Computed values

Crystal  Space group  Method  Result
C6H8I4Hg2N2  P-1  r2SCAN+D3(BJ)  volume of the unit cell 390.0 Å³; number of atoms in the cell 22; volume per atom 17.73 Å³
VCo6Ge  P4/mmm  PBEsol  volume of the unit cell 85.84 Å³; number of atoms in the cell 8
Pd6Te5S  R32  MS1  volume of the unit cell (hexagonal axes) 731.2 Å³; number of atoms in the cell 36
KIn4  I4/mmm  r²SCAN  volume of the unit cell (10 atoms) 299.6 Å³
FePd2Ni  P2/m  SCAN+rVV10  volume of the unit cell 52.78 Å³; number of atoms in the cell 4; volume per atom 13.19 Å³
BaSrCaAs2  Cmc21  r²SCAN  volume of the unit cell (20 atoms) 676.0 Å³; volume per atom 33.80 Å³
C22H16N2O  P1  r2SCAN+rVV10  volume of the unit cell (41 atoms) 383.3 Å³
Sn2Bi2Te2S3  Cm  LDA  volume of the unit cell (Z = 2) 521.7 Å³
Ba2UMnS4O2  I4/mmm  PET-OMat-S (machine-learned potential)  volume of the unit cell (Z = 2) 458.4 Å³
Hf3Nb3Au2  R32  PET-OMAD-S (machine-learned potential)  volume of the unit cell (hexagonal axes) 443.6 Å³; number of formula units Z 3; volume per atom 18.48 Å³
In2Al2PAs3  Cm  PET-OMat-S+D3(BJ) (machine-learned potential)  volume of the unit cell 396.5 Å³; number of formula units Z 2
MnFe3P2  Pmc21  r²SCAN  volume of the unit cell (12 atoms) 136.0 Å³
KInP2S7  C2  PET-OMat-S (machine-learned potential)  volume of the unit cell 590.4 Å³; number of atoms in the cell 22
ScRuGa2  P21/m  r²SCAN  volume of the unit cell 131.0 Å³; number of atoms in the cell 8
RuNbO4  Cmmm  PBE  volume of the unit cell 137.5 Å³; number of atoms in the cell 12
ScSiH  Cmcm  r2SCAN+rVV10  volume of the unit cell 148.3 Å³; number of formula units Z 4